r2SCAN gives AlMnSi (I4mm) a percentage change in lattice constant a for a volume change of 1% of 0.32 and an axial strain ε_c (%) at a volume strain of 1% of 0.36.